Computed values

SrYRh2In4 [Amm2] was studied in DFT-r2SCAN, where its DOS(EF) equals 0.49 per eV per atom.
Y8Pd2Zn [C2/m] was studied in DFT-r2SCAN, where its DOS(EF) equals 0.99 per eV per atom.
Within DFT-r2SCAN, ZnGa2Al [P4/mmm] is found to have a DOS(EF) of 0.33 per eV per atom.
Pt2SbS6 [C2/m] was studied in r²SCAN+rVV10, where its DOS(EF) equals 0.29 per eV per atom.
HfZrMnCo [F-43m] was studied in DFT-r2SCAN, where its DOS(EF) equals 0.39 per eV per atom.
Within r²SCAN+rVV10, Ac2Ni2Br [R-3m] is found to have a DOS(EF) of 0.76 per eV per atom.
Within DFT-r2SCAN, Mg2CoZn [Imm2] is found to have a DOS(EF) of 0.30 per eV per atom.
Within DFT-r2SCAN, Y3Ru2Tl [P4/mmm] is found to have a DOS(EF) of 0.51 per eV per atom.